Within DFT-r2SCAN, PbHfSi$_2$O$_7$ (C2) is found to have a CBM effective mass of 1.10 m_e.
Within DFT-r2SCAN, NaAgZr$_2$F$_{11}$ (P$\bar{1}$) is found to have a CBM effective mass of 16.00 m_e.
La$_3$AgGeS$_7$ (P6$_3$) was studied in HSE06 with spin-orbit coupling where it matters, over all directions, where its CBM effective mass equals 0.98 m_e.
Within DFT-r2SCAN, Pa$_2$NpO$_7$ (R$\bar{3}$m) is found to have a CBM effective mass of 5.60 m_e.
Within DFT-PBEsol, TaIrSi (F$\bar{4}$3m) is found to have a CBM effective mass of 0.25 m_e.
CaSiGeO$_5$ (C2/c) was studied in AM05, where its CBM effective mass equals 0.48 m_e.
Within DFT-r2SCAN, Ba5O(PO4)3 (P63/m) is found to have a CBM effective mass of 25.00 m_e.
An isolated sheet of BSe (Fmm2) (2 layers) was studied in revTPSS (remark: doubtful), where its CBM effective mass equals 0.30 m_e.